Simulation summary

We ran DFT (PBEsol) on FePt4Pd (P4/mmm) and found that its second-order elastic constant C13 is 201.2 GPa, its second-order elastic constant C33 is 319.7 GPa, its second-order elastic constant C44 is 91.90 GPa, its largest atomic spin magnetic moment is 2.949 μB, its ν_VRH is 0.355 and its longitudinal sound velocity v_l (polycrystalline) is 4.452 km/s.
We ran DFT (PBEsol) on RbMgP (P4/nmm) and found that its second-order elastic constant C13 is 15.94 GPa, its second-order elastic constant C33 is 35.98 GPa, its second-order elastic constant C44 is 13.78 GPa, its ν_VRH is 0.217, its longitudinal sound velocity v_l (polycrystalline) is 4.267 km/s and its transverse elastic wave velocity in the polycrystal is 2.564 km/s.